Computed values

In₂Al₂SbAs₃ (P4̄m2, no. 115), uniaxial strain ε = -1.5% along [001]
functional: HSE
⟨ε⊥⟩: 0.506 %

LaAg₅Se₄ (Immm, no. 71)
functional: r²SCAN
remark: elastically unstable
elastic tensor component C44: 6.6 GPa
elastic tensor component C55: 10.8 GPa
elastic tensor component C66: -5.3 GPa

Pt₁₂AuIn₃ (P4/mmm, no. 123)
functional: r²SCAN
interband imaginary permittivity ε″ at 0.5 eV: 108
interband imaginary permittivity ε″ at 0.75 eV: 72
interband imaginary permittivity ε″ at 1 eV: 40
interband imaginary permittivity ε″ at 1.25 eV: 35
interband imaginary permittivity ε″ at 1.5 eV: 31
interband imaginary permittivity ε″ at 2 eV: 28

KPbTaSe₄ (P2₁/m, no. 11)
functional: r2SCAN+rVV10
principal component of the electric field gradient at the tantalum site: -7.24 ×10²¹ V/m²
EFG asymmetry (Ta): 0.71
Ta quadrupolar coupling constant CQ (absolute value): 555 MHz
position of the highest-frequency peak in the tantalum NQR spectrum: 113 MHz

In₄SbSe₃ (I4/mmm, no. 139), 121Sb Mössbauer resonance
functional: r2SCAN+rVV10
isomeric shift of Sb referred to InSb: -0.33 mm/s
Mössbauer quadrupole coupling of antimony: -0.70 mm/s

Ca3Zn2Al4 (C2/m), (100) surface, ending in Al over Al and, on the other side, ending in Ca over Zn
functional: r²SCAN
average surface formation energy: 0.90 J/m^2
mean tensile surface stress τ (in-plane average): 0.3 N/m

Li₄SeO₅ (C2/c, no. 15), H interstitial (Hᵢ)
functional: HSE
donor level (0/+1) above Ev: 3.41 eV
donor level (0/+1) below Ec: 1.40 eV
acceptor level (-1/0) above Ev: 3.70 eV
acceptor level (-1/0) below Ec: 1.10 eV

Ca₃Mg₄Zn₄ (Immm, no. 71)
functional: r²SCAN
ε1 at 633 nm: -12
imaginary dielectric function ε2(633 nm): 16

beta-dipotassium sulfate
functional: r2SCAN+D4
aggregate shear modulus: 19.9 GPa
polycrystalline Young's modulus E: 50.5 GPa
isotropic transverse contraction ratio: 0.269
elastic stiffness c11: 67.7 GPa
elastic stiffness c12: 24.6 GPa
elastic stiffness c13: 23.1 GPa
lab value: shear modulus = 17.4 GPa, Young's modulus = 44.1 GPa, Poisson's ratio = 0.27

La₄Rh₃/InAs (001) stack
functional: r²SCAN
interfacial energy: -1.30 J/m^2

Ni6CuGa5 (Cmmm)
functional: r²SCAN
Ga 4p PDOS per atom integrated over occupied states: 2.5
centroid of the occupied Ga 4p PDOS (EF = 0): -4.63 eV

Sc₈AsSe₃S₄ (R3̄m, no. 166)
functional: r²SCAN
Se 4p PDOS per atom integrated over occupied states: 4.8
centroid of the occupied Se 4p PDOS (EF = 0): -4.85 eV
S 3p PDOS per atom integrated over occupied states: 4.7
centroid of the occupied S 3p PDOS (EF = 0): -5.75 eV

krypton (Kr) (Fm3̄m, no. 225), external pressure of 3 GPa
functional: B3LYP
calculated lowest direct bandgap: 9.173 eV
lab value: Kr (solid, Fm-3m) at ambient pressure: band gap = 11.6 eV (single crystal)

Ag3BiO3 (I41), Sn on Bi's site, site 8b at 0.1 0.78 0.63
functional: r2SCAN with HSE06 band edges
full width at half maximum of the emission band at 300 K for hole capture at charge -1: 0.39 eV

BaCuBSe₃ (C2/m, no. 12)
functional: MACE-MPA-0 (machine-learned potential)
min. optical phonon freq. at Γ (imag. as negative): 22.29 cm-1

CaIn₂SnBi₂ (Pmc2₁, no. 26)
functional: r2SCAN+rVV10
σ_abs/V for a small spherical nanoparticle in water at λ = 400–700 nm: 11 μm²/μm³
σ_abs/V for a small spherical nanoparticle in water at λ = 700–1350 nm: 3.0 μm²/μm³